First-principles data

- GaWB (Cmcm, No. 63): r2SCAN volume of the conventional unit cell (Z = 4) 139.1 Å³, volume per atom 11.59 Å³
- double perovskite Cs2NaFeCl6 (Fm-3m): r2SCAN+D4 volume of the unit cell (Z = 4) 1098 Å³, volume per atom 27.45 Å³
- InAgLaSr (F-43m, No. 216): LAK unit cell volume 519.9 Å³, number of formula units Z 4
- GaCd2AgO4 (I-42m, No. 121): r2SCAN+rVV10 unit cell volume (16 atoms) 233.3 Å³
- Ge3Te2S (P3m1, No. 156): r2SCAN+rVV10 unit cell volume (6 atoms) 148.5 Å³, volume per atom 24.75 Å³
- CrB-type nickel monoboride: BEEF-vdW volume of the unit cell 65.44 Å³, number of atoms in the cell 8
- Hf4CO (I4_1md, No. 109): r2SCAN cell volume V 378.0 Å³, number of atoms in the cell 24, volume per atom 15.75 Å³
- Ga2CuIr2VTi2 (P-4m2, No. 115): r2SCAN unit-cell volume 113.1 Å³, number of atoms in the cell 8, volume per atom 14.14 Å³